Computed values

compound, symmetry, functional, result
YBeB, P63/mmc, r2SCAN meta-GGA, magnetic moment per formula unit 0.27 μB
La3SbN2, "Pmmn, #59", r2SCAN meta-GGA, total magnetization per formula unit 0.00 μB